Calculated properties

vanadium iron boride (V9Fe4B2) (Cmmm), double counting: fixed, bands: r2scan, kelvin: 600
functional: r2SCAN+DMFT at 600 K with a fixed double counting
electronic heat capacity coefficient by DMFT: 78 mJ/(mol K²)